First-principles data

Hf2Zr2PtCu in P4/mmm was studied in r2SCAN, where its magnetic moment per formula unit equals 0.00 μB.

Within r2SCAN+rVV10, RaNi2Si2 in Cmcm is found to have a net magnetic moment of 0.00 μB/formula unit.

Mn2SiMoC4 in P3m1 was studied in LDA (remark: another spin order may be lower), where its total spin moment equals 4.79 μB per formula unit.

Within r2SCAN, Sr3MgGeP4 in Pnna is found to have a total spin moment per formula unit of 0.00 μB.

KCuO2 in Cmcm was studied in r2SCAN+U, where its total magnetic moment equals 0.00 μB per formula unit.

Within rev-vdW-DF2, VBiCl in P3m1 (remark: another spin order may be lower) is found to have a magnetic moment of 1.17 μB per formula unit.

Tl3SbTe3 in R3m was studied in r2SCAN+rVV10, where its total magnetic moment per formula unit equals 0.00 μB.

Within r2SCAN, NaLi12Cu5Sn6 in P3m1 is found to have a magnetic moment per formula unit of 0.00 μB.

CsK2Lu3O6 in Cmcm was studied in HSE06, where its magnetic moment equals 0.00 μB per formula unit.

RbCuZnTe2 in I-4m2 was studied in r2SCAN+rVV10, where its magnetic moment equals 0.00 μB per formula unit.

CaZrSb in I4/mmm was studied in r2SCAN, where its net magnetic moment equals 0.00 μB per formula unit.

Within r2SCAN, spinel Mn2GaO4 (remark: another spin order may be lower) is found to have a total spin moment of 9.00 μB per formula unit.

Mg2ZrO4 in P4_122 was studied in r2SCAN, where its magnetic moment equals 0.00 μB per formula unit.

Within r2SCAN, Li2MnOSe in Imma is found to have a magnetic moment of 0.00 μB per formula unit.

Within r2SCAN+rVV10, half-Heusler ZrNiBi is found to have a total spin moment of 0.00 μB per formula unit.

Within rVV10, V3O4Se2 in P3m1 (remark: another spin order may be lower) is found to have a magnetic moment of 1.14 μB per formula unit.

VWC2 in P6_3/mmc was studied in r2SCAN, where its magnetic moment equals 1.02 μB per formula unit.

GaFeO3 in Pm-3m was studied in PBE (remark: another spin order may be lower), where its magnetic moment equals 2.69 μB per formula unit.

Na2BaMnP2O8 in P-3m1 was studied in revTPSS (remark: other calculations of this phase find no net moment), where its net magnetic moment equals 5.00 μB per formula unit.

Hf2Nb2C2Te3 in P-6m2 was studied in PBE, where its magnetic moment equals 0.00 μB/formula unit.

Within r2SCAN+rVV10, Al2GeSiTe6 in R-3 is found to have a magnetic moment per formula unit of 0.00 μB.

Within LDA, RuRhNi2Cu8 in I4/mmm is found to have a total magnetic moment of 0.00 μB per formula unit.

Within r2SCAN+U, TmCu4Al7O16 in P2/m (remark: 4f moments left out) is found to have a total magnetic moment of 0.00 μB per formula unit.

NaMgPO4 in P63 was studied in PBEsol, where its total magnetic moment equals 0.00 μB per formula unit.